Crystal & Space group & Functional & Coherence fraction κC/κL at 300 K (HSE06, BTE) [%] & Lattice thermal conductivity anisotropy κ_max/κ_min at 300 K (HSE06) & κL along the lowest-κL direction (HSE06, 300 K) [W/mK] & Mean fractional phonon linewidth ⟨Γ/ω⟩ at T = 300 K from HSE06 [%] & Average κL at 300 K (HSE06, BTE) [W/mK] \\
\hline
Sc2GeTe4 & C2/m & Boltzmann equation in the hybrid HSE06 & 21.73 & 1.33 & 0.79 & 6.5 & 0.90 \\